Simulation summary

- Ba6Te2Se3S [C2/m], (100) facet, terminated by Ba2TeSe over Ba2SeS, from the bulk band edges: r2SCAN+rVV10 surface electron affinity 2.72 eV